Calculated properties

DFT (r2SCAN) run on Al₅LaRh (P4/mmm, No. 123) finished: electrons per atom (filled shells, La 5d) = 2.9, band centre from the Fermi level (filled shells, La 5d) = -2.46 eV, electrons per atom (filled shells, La 4f) = 0.1, band centre from the Fermi level (filled shells, La 4f) = -1.57 eV, electrons per atom (filled shells, Rh 4d) = 8.5, band centre from the Fermi level (filled shells, Rh 4d) = -3.29 eV
PET-MAD-S 1.6+D3(BJ) (machine-learned potential) run on Br₂CsF₄HfRb (Cm, No. 8), 1/1 SL (remark: doubtful: it relaxed to a cell whose proportions differ from the given one's by over 8%) finished: elastic Debye temperature = 121.9 K
r2SCAN+rVV10 run on P-4m2 AlGaAs2(100) [zincblende (110)] on Fm-3m Mg2Ge(111) finished: work of separation = 0.756 J/m², shortest distance across = 2.51 Å, interface dipole = 1.55 eV
DFT (r2SCAN) run on BiSc₅Se₄ (Immm, No. 71) finished: elastic constant (C44) = 27.3 GPa, elastic constant (C55) = 80.7 GPa, elastic constant (C66) = 25.9 GPa
PET-OMat-S (machine-learned potential) run on TaRu2Pt (P4/mmm), neutral Ta-on-Ru antisite, 32-atom cell, from the pure elements finished: defect formation energy = 0.03 eV
DFT (r2SCAN) run on BaFeH₈Mg₂ (P-3m1, No. 164), temp. 300 K finished: lattice thermal conductivity (a) = 6.3 W/(m K), lattice thermal conductivity (b) = 6.3 W/(m K)
r2SCAN+U run on CoGeLa₂O₆ (P2₁/c, No. 14) finished: bulk modulus = 166 GPa
DFT-PBEsol run on In₃Pd₄SbSn₂ (P3m1, No. 156), using the Au₄In₃Sn₂Sb cell parameters finished: density of states within about 0.2 eV of the Fermi level = 0.403 states/eV per atom
r2SCAN+rVV10 run on C₁₇H₁₇O₅P (P2₁, No. 4), self-localized hole (remark: no self-trapped carrier was found) finished: trapping energy = 0.00 eV
DFT-PBEsol run on Ge₂HfPd₄Si₂Zr₂ (Immm, No. 71) finished: calculated band gap = 0.00 eV
DFT (LDA) run on WRu3Si2 (P4/mmm) finished: elastic constant C33 = 497.7 GPa, elastic constant C44 = 127.7 GPa, Poisson's ratio (Hill average) = 0.300
DFT (r2SCAN) run on AlIrSc₄Zn₂ (R-3m, No. 166) finished: resistivity times mean free path along worst axis = 21.2 ×10⁻¹⁶ Ω m²
r2SCAN+rVV10 run on H₂I₄Pd (P-1, No. 2) finished: electron mass (at 2° from a) = 0.47 m_e, electron mass (at 16° from [111]) = 2.6 m_e, electron mass (at 33° from the normal to the ac plane) = 11 m_e
DFT (r2SCAN) run on MoTiV₄ (P2₁/m, No. 11) finished: resistivity times mean free path along worst axis = 26.7 ×10⁻¹⁶ Ω m²
r2SCAN+rVV10 run on Cd₂HgTe₃ (Cmc2₁, No. 36), temp. 300 K finished: lattice thermal conductivity = 0.82 W/(m K), isotopically pure lattice thermal conductivity = 0.82 W/(m K), lattice thermal conductivity in 100 nm grains = 0.59 W/(m K), lattice thermal diffusivity = 0.70 mm²/s, isochoric heat capacity = 1.17 MJ/(m³ K), heat capacity weighted anharmonic linewidth percent of frequency = 5.5
DFT (r2SCAN) run on Cs2SmReN4 (Pc) finished: volume = 23.0 Å³ per atom
r2SCAN+rVV10 run on Sc₃Te₄ (Cmmm, No. 65) finished: energy of formation = -1.44 eV per atom
hybrid DFT (HSE06) run on AgMoO₆P (P2₁/c, No. 14), cadmium dopant on a silver site, 4e site (0.37, 0.7, 0.86) (remark: further charges may be stable) finished: transition level above valence band (+1/0) = 2.42 eV, transition level below conduction band (+1/0) = 0.93 eV
DFT (r2SCAN) run on HfRh3 (Pm-3m), (221) surface finished: surface energy = 2.51 J/m²
PBEsol+DMFT run on FeMn₂Ni₂Pt (P4mm, No. 99) finished: largest lasting moment of a d shell in the paramagnet = 3.616 μB, largest instantaneous moment of a d shell = 3.762 μB
an optimally tuned hybrid (PBE-based, with a spin-orbit correction) run on CdIn2Br4 (Pbam) finished: calculated excess of the least direct gap over the band gap, by the optimally tuned hybrid = 0.01 eV
DFT (r2SCAN) run on PtY₃ (Pnma, No. 62) finished: states at Fermi level with spin-orbit coupling = 0.96 per eV per atom, cohesive energy with spin-orbit coupling = 5.10 eV/atom
r2SCAN+rVV10 run on SrCuCmSe3 (Cmcm) finished: nearest neighbours (Cu–Se) = 2.45 Å, nearest neighbours (Cm–Se) = 2.88 Å, nearest neighbours (Sr–Se) = 3.10 Å
DFT (r2SCAN) run on Pd₂RhSb₆ (P-31m, No. 162) finished: calculated band gap = 0.00 eV
DFT (r2SCAN) run on CoBe3O (P-4m2), no spin finished: volume = 8.0 Å³ per atom
DFT (r2SCAN) run on huntite-type Al₃B₄GdO₁₂ finished: mean phonon frequency (Gd) = 127 cm-1, mean phonon frequency (Al) = 418 cm-1, mean phonon frequency (B) = 916 cm-1, mean phonon frequency (O) = 550 cm-1
DFT (r2SCAN) run on BMn₂Pt₆ (Fm-3m, No. 225) finished: interband ε2 (0.5 eV) = 60, interband ε2 (0.75 eV) = 52, interband ε2 (1 eV) = 29, interband ε2 (1.25 eV) = 28, interband ε2 (1.5 eV) = 36, interband ε2 (2 eV) = 31
DFT (r2SCAN) run on La₂Pd₆Si (Immm, No. 71) finished: mean interband ε2 from 800 to 2500 nm = 38
DFT (r2SCAN) run on AlCuY₂ (P4/mmm, No. 123) finished: plasma frequency = 3.78 eV, rms Fermi velocity = 4.22 ×10⁵ m/s, resistivity times mean free path = 16.5 ×10⁻¹⁶ Ω m², lowest plasma frequency = 3.65 eV, highest plasma frequency = 4.01 eV, resistivity times mean free path along best axis = 14.2 ×10⁻¹⁶ Ω m²
r2SCAN with spin–orbit coupling run on RuSi₂ (Cmce, No. 64) (remark: The undoped crystal's own electrons and holes change the coefficient by 10 μV/K or more up to 10¹⁸ per cm³ at 900 K, and the second set's often at heavier doping and lower temperature too. Those values hang on the gap, and on giving electrons and holes the same relaxation time. HSE06 gives these bands a gap of 1.13 eV) finished: undoped conductivity over relaxation time (600 K) = 0.0033 ×10¹⁸ per Ω m s, undoped conductivity over relaxation time (900 K) = 0.081 ×10¹⁸ per Ω m s
DFT (r2SCAN) run on O₅Pu₂S₂Ti₂ (I4/mmm, No. 139) finished: permittivity at 633 nm (ε1) = 5.5, permittivity at 633 nm (ε2) = 1.8
DFT (r2SCAN) run on AlAu₂CaZn (I-4m2, No. 119) finished: electrons per atom (filled shells, Au 5d) = 9.7, band centre from the Fermi level (filled shells, Au 5d) = -5.26 eV, electrons per atom (filled shells, Zn 3d) = 10, band centre from the Fermi level (filled shells, Zn 3d) = -7.67 eV, electrons per atom (filled shells, Al 3p) = 2.7, band centre from the Fermi level (filled shells, Al 3p) = -3.52 eV